First-principles data

tetragonal AlAs<sub>2</sub>B [No. 115] by DFT (PBEsol) => minimum optical phonon frequency ω<sub>min</sub> at the Γ point (imaginary modes negative) 70.86 cm-1, isotropic average of the lattice thermal conductivity tensor at room temperature 38.56 W m⁻¹ K⁻¹, phonon thermal conductivity perpendicular to the c-axis at room temperature 46.31 W m⁻¹ K⁻¹, average lattice thermal conductivity of the isotopically pure crystal at room temperature 39.38 W m⁻¹ K⁻¹
tetragonal BaNiSn<sub>3</sub> [No. 107], +1% isotropic strain within the (001) plane by DFT (PBEsol) => minimum optical phonon frequency ω<sub>min</sub> at the Γ point (imaginary modes negative) 76.15 cm-1
rhombohedral MnMo<sub>3</sub>Zr<sub>2</sub> [No. 166] by DFT (r2SCAN) => worst-axis resistivity scaling figure of merit ρ<sub>0</sub> × λ 33.7 ×10⁻¹⁶ Ω m²
samarium indium germanide Sm2InGe2 [No. 127] by DFT (r2SCAN) => ħω_ph at 50% of cumulative ρ(77 K) 10 meV
rhombohedral Au<sub>2</sub>Pb<sub>5</sub> [No. 166], P = 1 GPa by DFT (r2SCAN) => unit-cell edge length a 4.737 angstrom, c-axis lattice parameter 31.01 angstrom, ρ 11.82 g/cm3, mean nearest-neighbor separation 2.973 angstrom, shortest Pb–X distance (X in the first shell) 2.916 angstrom, longest Pb–X distance (X = first-shell neighbor) 3.573 angstrom
Ho2CdGe2 [P4/mbm] by DFT (r2SCAN) => ħω_ph at 50% of cumulative ρ(77 K) 12 meV
rhombohedral MnMo<sub>4</sub> [No. 166] by PET-OMat-S (machine-learned potential) (remark: not the ground state) => E<sub>f</sub> 0.08 eV atom⁻¹
triclinic As<sub>4</sub>Ru [No. 2] by SevenNet-l3i5 (machine-learned potential) => atomic volume 19.6 Å³ per atom
Ca3AsCl3 [Pm-3m], holes by r2SCAN+SOC => maximum power factor divided by relaxation time at 600 K with a Seebeck coefficient magnitude of at least 100 μV/K 18 ×10¹⁰ W/(m K² s)
monoclinic Ba<sub>2</sub>In<sub>2</sub>O<sub>5</sub> (barium indate) [No. 15] by DFT (r2SCAN) => shear modulus 49.3 GPa, Young's modulus 128 GPa, ν 0.30, ρ 6.51 g/cm3, inverse volume compressibility 104 GPa, universal anisotropy factor A<sub>U</sub> 0.32
trigonal InTeZn [No. 156] by r2SCAN+rVV10 => net magnetic moment μ 0.00 μB per atom
LiTaO3 [R3c], P migration by the interstitial mechanism, rhombohedral, charge +5 by hybrid DFT (HSE06) (remark: In r2SCAN a form with the displaced host atom further from the guest, or the host further rearranged, lies up to 1.1 eV below the lowest compact form; The lowest form's or the saddle's largest moves, in the smaller cell and then in HSE06, add up to over 0.8 Å, so HSE06's value is less sure) => 3D migration barrier 2.45 eV